First-principles data

Calculations on CuPdO2 [I41/amd, #141] with r2SCAN+U yield an energy gain of the most stable altermagnetic configuration over the lowest non-altermagnetic one of -3.4 meV per magnetic atom.